DFT results

GW (G0W0 from r2SCAN) predicts that monoclinic AgInOS (space group No. 14) (in the unit cell of AgGaOS) has a reflectance at 589 nm of 22.93 %, a refractive index at 589 nm of 2.816, an extinction coefficient at 589 nm of 0.230, a refractive index at 193 nm of 2.111 and an extinction coefficient at 193 nm of 1.643.

GGA-PBEsol gives GeSn8C (space group Cm) a reflectance at 589 nm of 47.55 %, a refractive index at 589 nm of 4.240, an extinction coefficient at 589 nm of 2.208, a refractive index at 193 nm of 0.668 and an extinction coefficient at 193 nm of 2.062.

SOGGA predicts that monoclinic In3PAsSb (space group No. 6) (uniaxial ε_[100] = -3.6%, ε⊥ = 0) has a reflectance at 589 nm of 40.82 %, a refractive index at 589 nm of 4.027, a refractive index at 193 nm of 0.888 and an extinction coefficient at 193 nm of 2.271.

r2SCAN+rVV10 gives tetragonal TaCoSi (space group No. 111) a reflectance at 589 nm of 47.53 %, a refractive index at 589 nm of 4.700, an extinction coefficient at 589 nm of 1.828 and an extinction coefficient at 193 nm of 2.914.